Mg3Fe2O4(OH)4 (P-3m1) by HSE06+D3 => total spin moment per formula unit 0.00 μB
Er2PdH6 (I4/mmm) by r²SCAN (remark: 4f moments left out) => total spin moment 0.00 μB/formula unit
TlCuCoCl6 (P1) by r²SCAN+U+rVV10 => total magnetic moment 0.00 μB per formula unit
Fe6PbSi (P4/mmm) by r²SCAN (remark: doubtful: it relaxed to a cell whose proportions differ from the given one's by over 8%) => magnetic moment 15.59 μB per formula unit
Cs5Cu4O9 (Imm2) by r²SCAN (remark: the magnetic order is undecided) => net magnetic moment 1.00 μB per formula unit
TcPt3 (R-3m) by r²SCAN => net magnetic moment per f.u. 0.00 μB
Fe3CoPt4Ni6 (Pm) by PBEsol (remark: another spin order may be lower) => magnetic moment 15.07 μB/formula unit
Ca10V6O25 (P1) by r²SCAN => magnetic moment per formula unit 0.00 μB
VCrC (P2_12_12) by r²SCAN (remark: the magnetic order is undecided) => total magnetic moment 0.00 μB per formula unit
CrTaNb2N4 (R-3m) by PBEsol (remark: doubtful; another spin order may be lower) => net magnetic moment 2.15 μB per formula unit
FeIr3 (Pm-3m) by revPBE (remark: not the ground state) => net magnetic moment 3.15 μB per formula unit
NbV3O8 (Cmmm) by r²SCAN => magnetic moment per formula unit 4.00 μB
CoPtNi (Imm2) by vdW-DF-cx => total magnetic moment per formula unit 2.81 μB
TiPtGa (P6_3/mmc) by r²SCAN => net magnetic moment 0.00 μB per formula unit
CrRh2Ge (I4/mmm) by MS0 => total magnetic moment 0.00 μB per formula unit
Ta3VB8 (P6/mmm) by r²SCAN => total magnetic moment 1.11 μB/formula unit
BiSb3O8 (C2) by r²SCAN+rVV10 => net magnetic moment 0.00 μB per formula unit
WHfV2O8 (Cmmm) by PBE (remark: another spin order may be lower) => magnetic moment per formula unit 3.81 μB
Co2FeSn (P4/mmm) by r²SCAN (remark: another spin order may be lower) => total magnetic moment per formula unit 5.92 μB
K2MnP4O12 (Cc) by r²SCAN+U => magnetic moment per formula unit 0.00 μB
Ni3Ge2Si (P21/c) by r²SCAN => total magnetic moment 0.00 μB per formula unit
Heusler Co2TiSn by r²SCAN => total magnetic moment per formula unit 2.0 μB
FePO4 (P-1) by r²SCANh => magnetic moment 0.00 μB/formula unit
hexagonal manganese telluride by r²SCAN+rVV10 => net magnetic moment per f.u. 0.00 μB
LaLuSiO5 (P2_1/c) by r²SCAN => total magnetic moment 0.00 μB per formula unit
Ca5CdSn3 (R-3m) by r²SCAN => magnetic moment 0.00 μB per formula unit
BaSiP2 (I4/mcm) by r²SCAN+rVV10 => net magnetic moment 0.00 μB per formula unit
MgAgAl (Cmcm) by r²SCAN => total spin moment 0.00 μB/formula unit
CoCu (R-3m) by PBE (remark: other calculations of this phase find no net moment) => magnetic moment 1.65 μB/formula unit
CeRu2B2 (I4/mmm) by r²SCAN => net magnetic moment 0.9 μB per formula unit
EuSn3 (Pm-3m) by r²SCAN (remark: not the ground state) => total spin moment 6.87 μB per formula unit
Re2RuZn2P3 (Pm) by r²SCAN+rVV10 => total spin moment per formula unit 0.00 μB